DFT results

Task: estimate the r2SCAN with HSE06 band edges result for a Cr-for-Cu substitution in stannite Cu₂GeHgS₄.
Answer: unpaired electrons (charge +1) 4 and unpaired electrons (charge 0) 5

Q: What does r2SCAN+rVV10 with HSE06 band edges give for a Sb-for-Ge substitution in CdCu₂GeSe₃Te (space group No. 8)?
A: The unpaired electrons (charge +1) is 0.00 and the unpaired electrons (charge 0) is 1.

Task: estimate the r2SCAN with HSE06 band edges result for Eu on Bi's site in BiGaTeO6 (space group P312) (remark: further charges may be stable; Its formation energy is below zero at every Fermi level, so either the crystal takes up this defect in bulk, or a competing phase that would limit it isn't listed).
Answer: unpaired electrons (charge 0) 6, unpaired electrons (charge -1) 7 and unpaired electrons (charge -3) 7

Q: What does r2SCAN with HSE06 band edges give for P on N's site in w-BN (space group P63mc)?
A: The unpaired electrons (charge +1) is 1 and the unpaired electrons (charge 0) is 0.00.

Q: What does r2SCAN with HSE06 band edges give for a Cr-for-vanadium substitution in tetragonal scheelite BiO₄V (space group No. 88) (remark: further charges may be stable)?
A: The unpaired electrons (charge +1) is 0.00 and the unpaired electrons (charge -1) is 2.

Q: What does r2SCAN with HSE06 band edges give for a Ni-for-Al substitution in Al₂GeO₆Sr (space group No. 15)?
A: The unpaired electrons (charge +1) is 4, the unpaired electrons (charge 0) is 3 and the unpaired electrons (charge -1) is 2.

Task: estimate the r2SCAN+rVV10 with HSE06 band edges result for Ni vacancy in O1-NiO2 (space group P-3m1) (remark: further charges may be stable).
Answer: unpaired electrons (charge +1) 1, unpaired electrons (charge 0) 4, unpaired electrons (charge -1) 3 and unpaired electrons (charge -2) 2

Q: What does r2SCAN with HSE06 band edges give for N on O's site in TiNb3O6 (space group R-3) (site 18f at 0.03 0.21 0.67)?
A: The unpaired electrons (charge 0) is 1 and the unpaired electrons (charge -1) is 0.00.

Task: estimate the r2SCAN+rVV10 with HSE06 band edges result for Ag on Hg's site in cinnabar (HgS) (space group P3221).
Answer: unpaired electrons (charge +3) 0.00, unpaired electrons (charge +1) 0.00, unpaired electrons (charge 0) 1 and unpaired electrons (charge -1) 0.00

Task: estimate the r2SCAN with HSE06 band edges result for a Se-for-P substitution in Ca₃Ge₂P₄ (space group No. 14) (Wyckoff 4e, x = 0.0, y = 0.56, z = 0.75).
Answer: unpaired electrons (charge +1) 0.00, unpaired electrons (charge 0) 1 and unpaired electrons (charge -1) 0.00

Task: estimate the r2SCAN with HSE06 band edges result for an Al-for-Mg substitution in MgO₆Sr₂Te (space group No. 12).
Answer: unpaired electrons (charge +1) 0.00, unpaired electrons (charge 0) 1 and unpaired electrons (charge -1) 0.00

Q: What does r2SCAN+rVV10 with HSE06 band edges give for a vacancy on the S sublattice in S₃Sb₂ (space group No. 2) (Wyck. 2i, x/a = 0.28, y/b = 0.43, z/c = 0.61) (remark: further charges may be stable; From another starting structure this defect rearranged the whole cell, so a lower form exists, its energies are upper limits, and its levels may be wrong)?
A: The unpaired electrons (charge +2) is 0.00, the unpaired electrons (charge 0) is 0.00, the unpaired electrons (charge -1) is 1 and the unpaired electrons (charge -2) is 0.00.

Q: What does r2SCAN with HSE06 band edges give for an Al-for-Si substitution in γ-Ca₂O₄Si (remark: further charges may be stable)?
A: The unpaired electrons (charge 0) is 1 and the unpaired electrons (charge -1) is 0.00.

Q: What does r2SCAN with HSE06 band edges give for a Cl-for-O substitution in Ca₄NiO₆ (space group No. 167) (remark: further charges may be stable)?
A: The unpaired electrons (charge +1) is 0.00 and the unpaired electrons (charge 0) is 1.

Q: What does r2SCAN with HSE06 band edges give for Cd vacancy in Ba3CdTa2O9 (space group P-3m1) (remark: further charges may be stable)?
A: The unpaired electrons (charge +4) is 0.00 and the unpaired electrons (charge -2) is 0.00.

Q: What does r2SCAN with HSE06 band edges give for a vacancy on the C sublattice in 24R-CSi (crystallographic site 3a located at 0, 0, 0.24)?
A: The unpaired electrons (charge +2) is 0.00, the unpaired electrons (charge +1) is 1 and the unpaired electrons (charge 0) is 0.00.

Task: estimate the r2SCAN with HSE06 band edges result for a K-for-Ba substitution in BaN₂O₂Si₂ (space group No. 60) (remark: further charges may be stable).
Answer: unpaired electrons (charge 0) 1 and unpaired electrons (charge -1) 0.00

Q: What does r2SCAN with HSE06 band edges give for a vacancy on the Li sublattice in F₆GaK₂Li (space group No. 225) (remark: further charges may be stable)?
A: The unpaired electrons (charge 0) is 1 and the unpaired electrons (charge -1) is 0.00.

Task: estimate the r2SCAN with HSE06 band edges result for a Ca antisite on the Sc site in CaS₄Sc₂ (space group No. 62) (4c site (0.06, 0.25, 0.39)) (remark: further charges may be stable).
Answer: unpaired electrons (charge 0) 1 and unpaired electrons (charge -1) 0.00

Q: What does r2SCAN with HSE06 band edges give for an Y-for-Ba substitution in orthorhombic BaF₂?
A: The unpaired electrons (charge +1) is 0.00, the unpaired electrons (charge 0) is 1 and the unpaired electrons (charge -1) is 0.00.

Q: What does r2SCAN+rVV10 with HSE06 band edges give for an O-for-As substitution in As₄Cd₂GeSi (space group No. 82)?
A: The unpaired electrons (charge +1) is 0.00, the unpaired electrons (charge 0) is 1 and the unpaired electrons (charge -1) is 0.00.

Q: What does r2SCAN+rVV10 with HSE06 band edges give for O on P's site in CdInPSe (space group R3m)?
A: The unpaired electrons (charge +1) is 0.00 and the unpaired electrons (charge 0) is 1.

Q: What does r2SCAN with HSE06 band edges give for a Eu-for-Hg substitution in BCuHg₂S₄ (space group No. 82) (2c site (0, 0.5, 0.25)) (remark: further charges may be stable)?
A: The unpaired electrons (charge 0) is 7.

Q: What does r2SCAN with HSE06 band edges give for O vacancy in MgScGaO4 (space group Imma) (site 8h at 0 0.01 0.25) (remark: further charges may be stable)?
A: The unpaired electrons (charge +2) is 0.00, the unpaired electrons (charge +1) is 1 and the unpaired electrons (charge 0) is 0.00.

Q: What does r2SCAN+rVV10 with HSE06 band edges give for a vacancy on the Li sublattice in In₂Li₂Se₆Si (space group No. 9) (crystallographic site 4a located at 0, 0.1, 0) (remark: further charges may be stable)?
A: The unpaired electrons (charge 0) is 1 and the unpaired electrons (charge -1) is 0.00.

Q: What does r2SCAN with HSE06 band edges give for interstitial Mo in BaMo4O8(PO4)2 (space group I-42m) (remark: further charges may be stable)?
A: The unpaired electrons (charge -2) is 2.

Task: estimate the r2SCAN with HSE06 band edges result for a Ni-for-Y substitution in FOY (space group No. 62).
Answer: unpaired electrons (charge +1) 2, unpaired electrons (charge 0) 1 and unpaired electrons (charge -2) 1

Task: estimate the r2SCAN+rVV10 with HSE06 band edges result for an In-for-Sn substitution in Se₃SiSn (space group No. 14).
Answer: unpaired electrons (charge +1) 0.00, unpaired electrons (charge 0) 1 and unpaired electrons (charge -1) 0.00

Task: estimate the r2SCAN with HSE06 band edges result for a Nb-for-Mo substitution in LiMo₄Nd₂O₁₆Tl (space group No. 15) (Wyckoff site 8f, x = 0.02, y = 0.06, z = 0.09) (remark: further charges may be stable).
Answer: unpaired electrons (charge 0) 1 and unpaired electrons (charge -1) 0.00

Task: estimate the r2SCAN with HSE06 band edges result for a F-for-Se substitution in AlCu₂GaSe₄ (space group No. 121).
Answer: unpaired electrons (charge +1) 0.00, unpaired electrons (charge 0) 1 and unpaired electrons (charge -1) 0.00

Task: estimate the r2SCAN with HSE06 band edges result for a Sc-for-Mg substitution in AlCuMg₂Se₄ (space group No. 121) (remark: further charges may be stable).
Answer: unpaired electrons (charge +1) 0.00 and unpaired electrons (charge 0) 1

Task: estimate the r2SCAN with HSE06 band edges result for a vacancy on the Sr sublattice in Ba₃O₉Sb₂Sr (space group No. 2) (on the 1b lattice site at 0, 0, 0.5).
Answer: unpaired electrons (charge +4) 0.00, unpaired electrons (charge +3) 1, unpaired electrons (charge +2) 2, unpaired electrons (charge +1) 1, unpaired electrons (charge 0) 0.00 and unpaired electrons (charge -1) 1